Simulation summary

When Sb2Po2S (R-3m) is calculated with r2SCAN+D4, the unit cell volume (hexagonal axes) is 470.2 Å³ and the number of atoms in the cell is 15.
We ran r²SCAN on Ti6FeIn2 (Amm2) and found that its unit cell volume is 318.2 Å³ and its number of formula units Z is 2.
When AlGaCu2Se4 (#121) is calculated with r2SCAN+D4+SOC, the unit cell volume is 342.7 Å³, the number of formula units Z is 2 and the volume per atom is 21.42 Å³.
We ran r²SCAN on GaInS2 (#31) and found that its volume of the unit cell is 183.7 Å³, its number of formula units Z is 2 and its volume per atom is 22.96 Å³.
We ran PET-MAD-S 1.6 (machine-learned potential) on NbTaP2 (#174) and found that its cell volume V is 215.7 Å³, its number of formula units Z is 3 and its volume per atom is 17.98 Å³.
When KTlZnF4 (I4mm) is calculated with r²SCAN, the conventional cell volume is 224.1 Å³, the number of atoms in the cell is 14 and the volume per atom is 16.01 Å³.
We ran PBEsol on VCr3MgTe8 (#160) and found that its cell volume (hexagonal axes, 39 atoms) is 1012 Å³.
When Tb2Ge2O7 (P41212) is calculated with r²SCAN, the cell volume V is 581.7 Å³ and the number of formula units Z is 4.
When FeCo3Ni2 (Amm2) is calculated with EAM (force field), the unit cell volume is 133.4 Å³ and the number of atoms in the cell is 12.
When C6H14Cl2FeNO5 (#2) is calculated with r2SCAN+rVV10, the cell volume (58 atoms) is 590.4 Å³.
When MgPbO3 (Pm-3m) is calculated with MACE-MPA-0 (machine-learned potential), the unit-cell volume is 72.77 Å³ and the number of atoms in the cell is 5.
We ran PBEsol on ordered Ge0.5Si2.5C (#160) and found that its unit cell volume (hexagonal axes) is 345.6 Å³ and its number of atoms in the cell is 24.